Formula & Space group & Method & Result \\
\hline
monoclinic Cs$_2$K$_2$Cd$_4$As$_3$P & Cm, #8 & r2SCAN+D3(BJ)-ATM & unit cell volume (24 atoms) 749.4 Å³ \\
tetragonal WNi$_3$Zn$_2$ & P4/mmm, #123 & PET-OMat-S (machine-learned potential) & unit cell volume (Z = 1) 74.92 Å³; volume per atom 12.49 Å³ \\